Simulation summary

r2SCAN run on CaMnPtGe2 in I-4m2 finished: magnetic moment = 0.00 μB/formula unit
r2SCAN run on CsNbWO₆ in Cc finished: magnetic moment = 0.00 μB/formula unit
r2SCAN+rVV10 run on Cs₂InBi in I4₁cd finished: magnetic moment = 0.00 μB/formula unit
r2SCAN+rVV10 run on Ca₄O₃(OH)₂ in P3̄m1 finished: magnetic moment = 0.00 μB/formula unit
r2SCAN run on SrSiOS₂ in P2₁ finished: magnetic moment = 0.00 μB/formula unit
r2SCAN run on Gd₂Cu₂In in P4/mbm finished: magnetic moment = 15.31 μB/formula unit
r2SCAN run on NbCo₄Be₂Si₂ in I4/mmm finished: magnetic moment = 0.00 μB/formula unit
HSEsol run on AlSb in F-43m finished: magnetic moment = 0.00 μB/formula unit
r2SCAN run on PtHgCd2 in P4/mmm finished: magnetic moment = 0.00 μB/formula unit
r2SCAN run on Ni₂Sb in Pnma finished: magnetic moment = 0.00 μB/formula unit
r2SCAN+rVV10 run on SrAuVTe3 in P21/m finished: magnetic moment = 2.0 μB/formula unit
HSE06 run on LiZnFeO₃ in C2 finished: magnetic moment = 0.00 μB/formula unit
r2SCAN+D4 run on TaTeS in P-3m1 finished: magnetic moment = 0.00 μB/formula unit
r2SCAN run on InGaS₃ in P6₁ finished: magnetic moment = 0.00 μB/formula unit
PBE+U run on MnFeAl2F10 in C2/m (remark: another spin order may be lower) finished: magnetic moment = 9.00 μB/formula unit
r2SCAN run on V₄SbSe₈ in F4̄3m (remark: another spin order may be lower) finished: magnetic moment = 7.66 μB/formula unit
rev-vdW-DF2 run on Th₂AsP₂ in P4/nmm finished: magnetic moment = 0.00 μB/formula unit
r2SCAN run on Ca₃Ag₃SiP₂ in P6̄2m finished: magnetic moment = 0.00 μB/formula unit
r2SCAN+rVV10 run on PdVTe₅ in Cmcm finished: magnetic moment = 0.00 μB/formula unit
r2SCAN run on CuAl2-type TiN₂ finished: magnetic moment = 0.00 μB/formula unit
LDA run on NaPtBi in P63/mmc finished: magnetic moment = 0.00 μB/formula unit
r2SCAN run on Cs₂Ra₂Pt₃ in I2₁3 finished: magnetic moment = 0.00 μB/formula unit
r2SCAN+U run on CuFeGe₂O₆ in C2/c finished: magnetic moment = 0.00 μB/formula unit
rVV10 run on SnBr₂ in Pmn2₁ finished: magnetic moment = 0.00 μB/formula unit